With r²SCAN, we obtain for CsB3H8 (Cmcm) a gap slope with pressure of -37.8 meV/GPa, a calculated gap slope with log volume of 0.41 eV, a calculated least direct gap slope with log volume of 0.69 eV and a hydrostatic bulk modulus of 11.0 GPa.